DFT results

Hf₅ZrFe₈In₂ [C2/m] by DFT (PBEsol) => electronic DOS in a window of about ±0.4 eV centered on the Fermi energy 1.061 states/eV per atom, excess enthalpy over a mechanical mixture of R3̄m Hf₃Fe₄In and R3̄m Zr₃Fe₄In 5.015 meV/atom